DFT results

According to r²SCAN+D4, InAl3AsSb3 [Cm] has a unit cell volume of 458.4 Å³, a number of formula units Z of 2 and a volume per atom of 28.65 Å³.
According to DFT-HSE06, orthorhombic bismuth trifluoride has a unit cell volume (16 atoms) of 233.8 Å³.
According to DFT-r2SCAN, Ba3Y4O9 [R32] has a unit cell volume (hexagonal axes, 48 atoms) of 818.9 Å³.
At the DFT-r2SCAN level, HfOs [Cmcm] shows a unit cell volume (Z = 4) of 141.8 Å³ and a volume per atom of 17.73 Å³.